First-principles data

crystal & symmetry & system & functional & result \\
\hline
Ba3EuTi4O10 & I4/mmm, tetragonal & - & HSE06 & net magnetization 0.41 Bohr magnetons per atom \\
SrCa(CO3)2 & Pmc2_1, orthorhombic & conduction electrons & r2SCAN+SOC & Seebeck coefficient at 300 K and a carrier concentration of 1e+18 cm⁻³ -517 μV/K; Seebeck coefficient at 300 K and a carrier concentration of 1e+19 cm⁻³ -320 μV/K; Seebeck coefficient at 300 K and a carrier concentration of 1e+20 cm⁻³ -143 μV/K; Seebeck coefficient at 300 K and a carrier concentration of 1e+21 cm⁻³ -58 μV/K \\
MgTlP & P4/nmm & - & LDA & lowest zone-center optical phonon frequency (negative if imaginary) 52.97 cm^-1 \\
Mn2AlIn & P4/mmm & - & SevenNet-0 (machine-learned potential) & formation energy per atom 0.03 eV atom⁻¹ \\